According to DFT-r2SCAN, LiEuAsS3 [P2_1/c, #14] has a J_s of 0.63 T and a spin polarisation at the Fermi level of 80 %. At the DFT-r2SCAN level, PuCoGeH2 [Cmcm, #63] shows a J_s of 1.19 T and a spin polarisation at the Fermi level of 30 %. At the DFT-r2SCAN level, Sc6ZnSb2 [P-62m, #189] shows a J_s of 0.35 T and a spin polarisation at the Fermi level of 47 %. According to DFT-r2SCAN, GaTi5Se8 [P1, #1] has a J_s of 0.15 T and a spin polarisation at the Fermi level of 33 %.